Simulation summary

* Br9Cs3Y2 (R-3c, No. 167): r²SCAN+rVV10 rms displacement along one axis at 298 K (Cs) 0.185 Å, rms displacement along one axis at 298 K (Y) 0.137 Å, rms displacement along one axis at 298 K (Br) 0.173 Å
* B2 HfRh: r2SCAN rms displacement along one axis at 298 K (Hf) 0.079 Å, rms displacement along one axis at 298 K (Rh) 0.125 Å